DFT results

Na2H4Te2O7 (P-1) by r2SCAN meta-GGA → conventional cell volume (Z = 2) 389.1 Å³
SrCaAu2As2 (Imm2) by DFT (PBEsol) → conventional cell volume 550.8 Å³, number of formula units Z 4
TiWNiCu (P4mm) by PET-OMat-S (machine-learned potential) → conventional cell volume (4 atoms) 54.85 Å³
Hf2VCN2 (P3m1) by PET-OMat-S (machine-learned potential) → conventional cell volume (Z = 1) 65.99 Å³, volume per atom 11.00 Å³
CoGaTaS5 (P-1) by r²SCAN+rVV10 → conventional cell volume (32 atoms) 614.1 Å³
Ca2Ta2NiPd11 (I4/mmm) by MACE-MPA-0 (machine-learned potential) → conventional cell volume (Z = 2) 524.8 Å³
Zn2STe (P3m1) by r2SCAN meta-GGA → conventional cell volume 95.84 Å³, number of formula units Z 1
MgSnTe2 (R-3m) by HSE06 hybrid DFT → conventional cell volume (hexagonal axes) 701.6 Å³, number of atoms in the cell 24, volume per atom 29.23 Å³